First-principles data

Formula  Symmetry  Method  Incompressibility [GPa]
CaMg$_{5}$P$_{4}$ (calcium magnesium phosphide)  P$\bar{3}$m1  DFT (PBEsol)  62
Mg-Pd-Au compound MgPdAu  Cm  DFT (r2SCAN)  125